Within MACE-MPA-0 (machine-learned potential), W3Ir in Pm-3n, No. 223 is found to have a bulk modulus B of 402 GPa. Within r2SCAN, Sc4PdAu2Zn in R-3m, No. 166 is found to have a bulk modulus B of 108 GPa. Re2BeSi3 in Amm2, No. 38 was studied in r2SCAN, where its bulk modulus B equals 253 GPa. Within r2SCAN, Sr2Sb2O7 weberite is found to have a bulk modulus B of 149 GPa. AgNCO in P21/m, No. 11 was studied in r²SCAN+D3(BJ), where its bulk modulus B equals 25 GPa. Within r²SCAN+rVV10, Re3Se4Cl in P-1 is found to have a bulk modulus B of 37 GPa. Within HSE06, YScGe2 in Amm2, No. 38 is found to have a bulk modulus B of 91 GPa. CaYTe2 in P63/mmc, No. 194 was studied in r²SCAN+rVV10, where its bulk modulus B equals 52 GPa. Within r2SCAN, Pd2Si in I4/mmm, No. 139 is found to have a bulk modulus B of 176 GPa. Within r2SCAN, Mg2Pd5Sb in Pbam, No. 55 is found to have a bulk modulus B of 133 GPa. Mg2Pd9Au in P4/mmm, No. 123 was studied in r2SCAN, where its bulk modulus B equals 155 GPa. Within r2SCAN, CaSc5S6 in C2/m, No. 12 is found to have a bulk modulus B of 98 GPa. Na3LiFeH6 in R-3c was studied in r²SCAN+rVV10, where its bulk modulus B equals 40 GPa. Within r²SCAN+rVV10, Ba2MgPt in R3m, No. 160 is found to have a bulk modulus B of 19 GPa. Within r2SCAN, LaZnSbO in P4/nmm, No. 129 is found to have a bulk modulus B of 66 GPa. Ba4Se3S in I4/mmm was studied in r²SCAN+rVV10, where its bulk modulus B equals 42 GPa. HfNb3Mn8 in Cm, No. 8 was studied in r2SCAN, where its bulk modulus B equals 103 GPa. Within r2SCAN, V2Cr2C3 in C2/m, No. 12 is found to have a bulk modulus B of 200 GPa. Within r2SCAN, NdNiAl in P-62m is found to have a bulk modulus B of 88 GPa. Within r²SCAN+rVV10, Ca6RhPt in Amm2, No. 38 is found to have a bulk modulus B of 30 GPa. La3Mg3PdPt2 in P-62m, No. 189 was studied in r2SCAN, where its bulk modulus B equals 71 GPa. Within PET-OMat-S (machine-learned potential), Sc5Pt4Sn in P4/mmm, No. 123 is found to have a bulk modulus B of 106 GPa. Within r²SCAN+rVV10, RbSc5Te8 in C2/m, No. 12 is found to have a bulk modulus B of 35 GPa. Within PBEsol, Sr2PdZnN in P4/mmm is found to have a bulk modulus B of 61 GPa. Within r2SCAN, LaNi2Si2N in I4/mmm, No. 139 is found to have a bulk modulus B of 156 GPa. LiZnTiRuO6 in R3, No. 146 was studied in r²SCAN+U, where its bulk modulus B equals 173 GPa. BaFePdP2 in F222, No. 22 (at the lattice parameters of BaFeNiP2) was studied in r2SCAN (remark: doubtful: the cells may be in different spin or electronic states, so their differences needn't come from the stated change), where its bulk modulus B equals 96 GPa. LaTaIr2Al in I-4m2, No. 119 was studied in r2SCAN, where its bulk modulus B equals 156 GPa. Within revTPSS, Cr3Si-type Mo3Si is found to have a bulk modulus B of 270 GPa. Ti4CrAlN2 in P-6m2, No. 187 was studied in MACE-MPA-0 (machine-learned potential), where its bulk modulus B equals 154 GPa. Within r²SCAN+U+rVV10, Cu3(OH)2F4 in P21/c, No. 14 is found to have a bulk modulus B of 75 GPa. LaAu5 in F-43m was studied in PBEsol, where its bulk modulus B equals 134 GPa.